{"compound": "WMn₂Al", "space_group": "#123", "method": "rMS-RPBEl", "cell volume [Å³]": 51.30, "number of atoms in the cell": 4}
{"compound": "Li₂Tl₃AgIn₆Se₁₂", "space_group": "#12", "method": "r2SCAN+rVV10", "conventional cell volume [Å³]": 1157, "number of atoms in the cell": 48, "volume per atom [Å³]": 24.10}
{"compound": "Pd₈InB", "space_group": "#164", "method": "DFT-PBEsol", "cell volume (40 atoms) [Å³]": 575.6}
{"compound": "Ca2Pt3GaGe4", "space_group": "P-4m2", "method": "DFT (r2SCAN)", "volume of the conventional unit cell (10 atoms) [Å³]": 189.2}
{"compound": "Mn6Fe2Co", "space_group": "Immm", "method": "MEAM (force field)", "unit-cell volume [Å³]": 216.0, "number of atoms in the cell": 18}
{"compound": "YRh2", "space_group": "Fd-3m", "method": "PET-OMat-S (machine-learned potential)", "unit-cell volume [Å³]": 429.2, "number of atoms in the cell": 24}
{"compound": "Sc₂Cr₄Si₅", "space_group": "#72", "method": "DFT-PBE", "unit cell volume [Å³]": 596.6, "number of atoms in the cell": 44}
{"compound": "HfRuIrZn", "space_group": "#47", "method": "DFT (r2SCAN)", "volume of the conventional unit cell [Å³]": 60.68, "number of atoms in the cell": 4, "volume per atom [Å³]": 15.17}
{"compound": "KTlSe₃", "space_group": "#36", "method": "hybrid DFT (HSE06)", "unit-cell volume [Å³]": 624.6, "number of formula units Z": 4}
{"compound": "HfSi2O6", "space_group": "C2", "method": "DFT-PBE", "unit-cell volume (18 atoms) [Å³]": 291.6}
{"compound": "BaSr2SiO5", "space_group": "I4/mcm", "method": "DFT (r2SCAN)", "unit cell volume [Å³]": 535.3, "number of atoms in the cell": 36}
{"compound": "InGaAl₅P₇", "space_group": "#160", "method": "GFN1-xTB (tight binding)", "cell volume V (hexagonal axes, 42 atoms) [Å³]": 933.4}
{"compound": "CuAu-I ordered InGaAs2", "space_group": "P-4m2", "method": "DFT (r2SCAN)", "unit cell volume (4 atoms) [Å³]": 102.2}
{"compound": "PdIn", "space_group": "Pm-3m", "method": "DFT (r2SCAN)", "conventional cell volume [Å³]": 35.01, "number of atoms in the cell": 2}
{"compound": "NaBa₂Cu₃S₅", "space_group": "#12", "method": "PBE0", "conventional cell volume (44 atoms) [Å³]": 946.4, "volume per atom [Å³]": 21.51}
{"compound": "PbAl₂TiO₆", "space_group": "#121", "method": "RPBE", "volume of the unit cell (Z = 2) [Å³]": 214.5}
{"compound": "RuSb", "space_group": "#62", "method": "DFT (r2SCAN)", "unit-cell volume (8 atoms) [Å³]": 148.0, "volume per atom [Å³]": 18.50}
{"compound": "MgZnGa", "space_group": "#12", "method": "DFT (r2SCAN)", "unit cell volume (12 atoms) [Å³]": 209.6}
{"compound": "HfSiO₄", "space_group": "#113", "method": "PET-OMAD-S (machine-learned potential)", "cell volume V [Å³]": 120.0, "number of formula units Z": 2, "volume per atom [Å³]": 10.00}
{"compound": "YAuLi", "space_group": "#8", "method": "PET-MAD-S 1.6 (machine-learned potential)", "unit-cell volume (Z = 4) [Å³]": 246.3}
{"compound": "Be2SiC2", "space_group": "P42/nmc", "method": "DFT (r2SCAN)", "unit cell volume [Å³]": 82.00, "number of atoms in the cell": 10}
{"compound": "MgAl₂S₄", "space_group": "#166", "method": "HSE06+D3", "cell volume V (hexagonal axes, 21 atoms) [Å³]": 432.7}
{"compound": "SnGe₂N₄", "space_group": "#11", "method": "DFT-PBEsol", "unit-cell volume (Z = 2) [Å³]": 192.3}
{"compound": "Ta₂V₃Si", "space_group": "#194", "method": "DFT (r2SCAN)", "cell volume V (Z = 2) [Å³]": 174.6}